| formula | symmetry | functional | result |
|---|---|---|---|
| SrPd | Cmcm | linear response in r2SCAN | r2SCAN e-ph coupling parameter λ (incl. SOC correction, if any) 0.11 |
| potassium alanate (KAlH4) | No. 62 | r²SCAN | unsigned quadrupole coupling constant (QCC) of Al 1.34 MHz; highest NQR transition frequency for Al 0.387 MHz |
| HfKS2 | No. 194 | a learned potential, on a structure that the potential relaxed and DFT didn't | mean atomic volume of the structure optimised with a machine-learned potential and not with DFT 21.36 Å^3/atom; MLFF formation energy E_form of the MLFF-optimised structure without DFT re-optimisation -1.675 eV atom⁻¹; ML-potential decomposition energy (negative if stable, structure relaxed by the potential and not by DFT) 52 meV atom⁻¹ |
| Cs2SICl3Br2 | Fmm2 | PET-MAD-S 1.6 (machine-learned potential) | formation energy -1.13 eV atom⁻¹ |
| Ir3SnTe5 | No. 10 | r²SCAN | E_surf for the lowest-energy termination of the most easily formed face 0.60 J/m^2; work function of the most stable termination of the lowest-energy surface 4.85 eV; Ir fraction of the lowest-energy surface in top view 16 % |
| CrNi2O6Ta | No. 146 | PET-OMat-S (machine-learned potential) | V/N 10.7 Å^3/atom |
| Cu7In3La2 | No. 10 | r²SCAN | Im ε_inter at ħω = 3 eV 8.7; Im ε_inter at ħω = 5 eV 8.3 |
| Ge2La3Pd7 | No. 139 | r²SCAN | free-carrier plasma frequency 3.18 eV; root mean square (RMS) electron velocity on the Fermi surface 3.75 ×10⁵ m/s; product of resistivity and mean free path 20.1 ×10⁻¹⁶ Ω m²; minimum plasma frequency 2.66 eV; ωp,max 3.41 eV; electrical resistivity times electron mean free path (ρ·λ) for transport along the best axis 17.2 ×10⁻¹⁶ Ω m² |